Computed values

Cs2LiFeH6 (P-3m1, trigonal)
functional: r²SCAN
absolute value of eQV_zz/h at the hydrogen nucleus: 0.058 MHz
highest-frequency H NQR line: 0.047 MHz

Ca3GeO (Pnma)
functional: r²SCAN
calcium phonon band centre: 184 cm-1
germanium phonon band centre: 120 cm-1
oxygen phonon band centre: 349 cm-1